{"formula": "Ga20Au11K", "sg": "P4/mmm, tetragonal", "xc": "r2SCAN+rVV10", "magnetic moment per formula unit [μB]": 0.00}
{"formula": "triiron aluminide", "sg": "I4/mmm, tetragonal", "xc": "vdW-DF-cx", "net magnetic moment [μB/formula unit]": 5.75}
{"formula": "PtRhNi2", "sg": "I4/mmm, tetragonal", "xc": "r2SCAN meta-GGA", "net magnetic moment [μB per formula unit]": 3.1}
{"formula": "rutile vanadium dioxide", "sg": "P4_2/mnm, tetragonal", "xc": "WC", "net magnetic moment [μB/formula unit]": 1.0}